First-principles data

When SnC3 (P-4m2) is calculated with TPSS, the unit cell volume is 41.83 Å³ and the number of formula units Z is 1.
We ran r2SCAN+rVV10 on monoclinic CrNiI5 (Cm) and found that its unit cell volume (Z = 2) is 443.0 Å³.
When cubic ordered Al0.25In0.75P (P-43m) is calculated with WC, the unit cell volume (8 atoms) is 195.6 Å³.
We ran MACE-MPA-0+D3(BJ) (machine-learned potential) on monoclinic Si2GeN4 (P2_1/m) and found that its unit cell volume (Z = 2) is 154.9 Å³ and its volume per atom is 11.06 Å³.
When monoclinic Ru2ZrO5 (P2_1/c) is calculated with r2SCAN meta-GGA, the unit cell volume is 718.1 Å³ and the number of atoms in the cell is 64.
When CsAg2Cl3 (Cmcm) is calculated with DFT (PBEsol), the unit cell volume is 703.8 Å³ and the number of formula units Z is 4.
We ran rVV10 on monoclinic Ga5AlN3P3 (Cm) and found that its unit cell volume (24 atoms) is 391.5 Å³.
When tetragonal VTaBa2O6 (I4/mmm) is calculated with r2SCAN+U, the unit cell volume (20 atoms) is 266.0 Å³.